First-principles data

Within r2SCAN, TiAlLaSrO6 (P4bm, No. 100) is found to have an E_f of -3.5 eV/atom.
Within r2SCAN, a random alloy of BeTe0.754Se0.246 (F-43m) is found to have an E_f of -0.6 eV/atom.
Within r2SCAN, Sn2PdTi6 (P-62m, No. 189) is found to have an E_f of -0.4 eV/atom.
Within r2SCAN+rVV10, Sn4AsTe7 (P-3m1) is found to have an E_f of -0.2 eV/atom.
Within r2SCAN, orthorhombic lithium hexafluoroaluminate is found to have an E_f of -3.5 eV/atom. Experiment gives it a formation enthalpy of -3383.6 kJ/mol (298 K).
Within LDA, Cu3Ti (P6_3/mmc, No. 194) (remark: doubtful: it includes the strain energy of another functional's geometry) is found to have an E_f of 0.0 eV/atom.
Within HSE06, SnAg2ZnS4 (I222, No. 23) is found to have an E_f of -0.4 eV/atom.
Within r2SCAN+rVV10, C5H12S4 (I-4) is found to have an E_f of -0.1 eV/atom.